First-principles data

Task: estimate the r2SCAN result for HPbOBr (Pnma).
Answer: cell volume V (Z = 4) 307.5 Å³

Task: estimate the r2SCAN result for Y2PdGe3 (P6/mmm).
Answer: unit cell volume (12 atoms) 247.6 Å³ and volume per atom 20.63 Å³

Task: estimate the PBE result for OsSi (Pm-3m).
Answer: volume of the unit cell 25.88 Å³ and number of atoms in the cell 2

Task: estimate the PBE result for Hf3Ta2NbC6 (C2/m).
Answer: cell volume (Z = 2) 283.8 Å³ and volume per atom 11.82 Å³

Q: What does r2SCAN+rVV10 give for Ba4Ga6As12Te (I-43m)?
A: The volume of the conventional unit cell is 1136 Å³, the number of atoms in the cell is 46 and the volume per atom is 24.69 Å³.

Task: estimate the r2SCAN result for Pt3In4 (C2/m).
Answer: volume of the unit cell (Z = 2) 291.1 Å³

Q: What does PBE+D3(BJ) give for GaB5N4P2 (Amm2)?
A: The unit cell volume is 288.1 Å³ and the number of formula units Z is 2.

Q: What does PBEsol give for Si6CSn5 (C2)?
A: The volume of the conventional unit cell (Z = 2) is 554.4 Å³.

Task: estimate the r2SCAN result for Ba2MnAlN3 (P-1).
Answer: cell volume V 250.2 Å³ and number of formula units Z 2

Task: estimate the r2SCAN+D3(BJ) result for TiNbVW (F-43m).
Answer: cell volume 249.9 Å³ and number of formula units Z 4

Q: What does HSE06 give for AgAu4Sn (F-43m)?
A: The unit-cell volume (24 atoms) is 476.2 Å³ and the volume per atom is 19.84 Å³.

Task: estimate the r2SCAN result for SrCrU2N5 (Immm).
Answer: volume of the unit cell 241.7 Å³ and number of formula units Z 2